[PET-OMat-S (machine-learned potential)] monoclinic LiYO2: unit-cell volume (Z = 4) = 210.5 Å³, volume per atom = 13.15 Å³
[GGA-PBEsol] cubic Mg2ScAg in F-43m: unit-cell volume = 313.5 Å³, number of formula units Z = 4
[r²SCAN] hexagonal YPd2Al in P63/mmc: unit-cell volume = 149.8 Å³, number of atoms in the cell = 8
[r²SCAN] rhombohedral Ti2NbFe9 in R-3m: unit-cell volume (hexagonal axes, Z = 3) = 474.1 Å³, volume per atom = 13.17 Å³
[r²SCAN] tetragonal CsRu2P2 in I4/mmm: unit-cell volume = 229.6 Å³, number of formula units Z = 2, volume per atom = 22.96 Å³
[r²SCAN] cubic CsVBr6 in F-43m: unit-cell volume (32 atoms) = 1197 Å³
[GGA-PBEsol] SrCuP in F-43m: unit-cell volume (Z = 4) = 268.5 Å³
[PET-OMat-S (machine-learned potential)] orthorhombic Ba2Co3O5 in Immm: unit-cell volume = 291.4 Å³, number of atoms in the cell = 20
[GGA-PBEsol] rhombohedral BaMgTi2O6 in R3m: unit-cell volume (hexagonal axes) = 368.5 Å³, number of atoms in the cell = 30, volume per atom = 12.28 Å³
[r²SCAN] tetragonal Na5CuN2 in I4/mmm: unit-cell volume (Z = 2) = 367.6 Å³
[HSE06+D3(BJ)] rhombohedral Sb2S2Se in R3m: unit-cell volume (hexagonal axes) = 355.4 Å³, number of atoms in the cell = 15
[PET-MAD-S 1.6 (machine-learned potential)] Sc3YGaN5 in R3m: unit-cell volume (hexagonal axes, Z = 3) = 345.8 Å³
[GGA-PBEsol] InGaSbAs in R3m: unit-cell volume (hexagonal axes) = 340.9 Å³, number of atoms in the cell = 12, volume per atom = 28.41 Å³
[optB88-vdW] Pb2SnGeCl8 in P2/m: unit-cell volume = 331.5 Å³, number of atoms in the cell = 12
[r²SCAN] rhombohedral Nb7Rh6 in R-3m: unit-cell volume (hexagonal axes, Z = 3) = 628.9 Å³
[GGA-PBE] MgCuAl2 in Cmcm: unit-cell volume = 265.9 Å³, number of atoms in the cell = 16
[GGA-PBEsol] monoclinic NiSi in C2/m: unit-cell volume = 189.0 Å³, number of atoms in the cell = 16
[HSEsol] Ba4BiTe2Br in I4/mmm: unit-cell volume = 670.5 Å³, number of formula units Z = 2, volume per atom = 41.90 Å³
[GGA-PBEsol] MgCdB4H16 in Cmm2: unit-cell volume = 383.9 Å³, number of atoms in the cell = 44
[r²SCAN] Mg12AlB17O39 in I-4: unit-cell volume (Z = 2) = 1276 Å³
[r²SCAN+D4] trigonal InGa5N6 in P3m1: unit-cell volume = 143.0 Å³, number of atoms in the cell = 12
[r²SCAN] hexagonal In2Se3 in P63mc: unit-cell volume = 266.3 Å³, number of atoms in the cell = 10
[r²SCAN] orthorhombic NbGa3B2 in Amm2: unit-cell volume (Z = 26) = 2281 Å³
[r²SCAN] Ba3Sr2Pd3 in Cm: unit-cell volume (Z = 4) = 1352 Å³, volume per atom = 42.24 Å³
[LDA] stannite Cu2HgSnSe4 in I-42m: unit-cell volume (Z = 2) = 377.5 Å³
[r²SCAN] rhombohedral CdNiF6 in R-3: unit-cell volume (hexagonal axes) = 294.0 Å³, number of formula units Z = 3
[GGA-PBEsol] tetragonal Au2Cu2InBi in I4mm: unit-cell volume = 222.2 Å³, number of formula units Z = 2, volume per atom = 18.51 Å³
[r²SCAN] orthorhombic Y4PdTe in Pnma: unit-cell volume = 651.1 Å³, number of atoms in the cell = 24
[HSEsol] orthorhombic Ba4Ru3O10 in Cmce: unit-cell volume = 965.6 Å³, number of formula units Z = 4, volume per atom = 14.20 Å³
[PET-MAD-S 1.6 (machine-learned potential)] orthorhombic GeSi2C2Sn in Imm2: unit-cell volume = 179.0 Å³, number of formula units Z = 2
[r²SCAN+U+rVV10] trigonal Cs6V3Br14 in P3: unit-cell volume (23 atoms) = 905.5 Å³
[r²SCAN+rVV10] monoclinic Cu2In2Se3S in C2: unit-cell volume = 373.4 Å³, number of atoms in the cell = 16